According to rVV10, a free-standing 2D crystal of HfZr$_{2}$TiTe$_{8}$ in P2/m (1 layer) has a cleavage energy of 0.45 J/m².

According to r2SCAN, Ga-1212 (Sr$_{2}$YCu$_{2}$GaO$_{7}$) has a hole mass (along b) of 0.32 m_e and a hole mass (along c) of 0.49 m_e.

At the HSE06 level, Ba$_{2}$CdB$_{6}$O$_{12}$ in R$\bar{3}$ shows an electronic permittivity of 2.80, a refractive index of 1.67, a birefringence of 0.119, a reflectance below the gap of 0.063 and an electronic polarisability of 22.9 Å³ per formula unit.

According to r²SCAN+U, manganese titanate (MnTiO$_{3}$) in C2/m has a Neel temperature of 12 K, a mean field temperature of 35 K and a Curie Weiss temperature of -39 K. Measurements on MnTiO3 (ilmenite, R-3) find a Néel temperature of 63.6 K and a Curie-Weiss temperature of -220 K (dc susceptibility).

At the r²SCAN+U level, Pb$_{3}$Mn$_{3}$(TeO$_{6}$)(PO$_{4}$)$_{2}$ in P321 shows a net moment of 0.22 μB per atom.

According to HSE06, F on O's site next to a vacancy of Ti in anatase TiO2 in I41/amd (remark: the host may rearrange around F_O–v_Ti(+2); the host may rearrange around v_Ti(0)) has a binding energy (positive if they attract) (F_O(+1) + v_Ti(0) + h⁺ → F_O–v_Ti(+2)) of 0.80 eV.

At the r2SCAN level, Ce$_{3}$AlVS$_{7}$ in P6$_{3}$ (at 300 K) shows a lattice thermal conductivity of 1.9 W/(m K), an isotopically pure lattice thermal conductivity of 1.9 W/(m K), a lattice thermal conductivity in 100 nm grains of 1.4 W/(m K), a lattice thermal diffusivity of 1.1 mm²/s, an isochoric heat capacity of 1.68 MJ/(m³ K) and a heat capacity weighted anharmonic linewidth percent of frequency of 1.6.

At the r2SCAN level, HP-potassium triborate (at 600 K) shows a frequency below which heat is carried (50%) of 210 cm-1 and a frequency below which heat is carried (90%) of 793 cm-1.

According to PBEsol, PdAlO$_{2}$ in R$\bar{3}$m (remark: without LO-TO splitting) has a top optical phonon of 755 cm⁻¹.

At the r2SCAN level, Sr$_{3}$Ag$_{4}$Sn$_{4}$ in Immm shows an interband ε2 (3 eV) of 9.2 and an interband ε2 (5 eV) of 5.6.

According to HSE06, Li$_{4}$CeY$_{3}$S$_{8}$ in R$\bar{3}$m has a computed band gap of 2.54 eV.

According to r2SCAN, Y2W3O12 in C2/c has a density of 6.68 g/cm³, an energy above competing phases of -19 meV/atom and a cohesive energy of 6.76 eV/atom. As measured, Y2W3O12 (Pbcn) has a density of 4.4 g/cm³.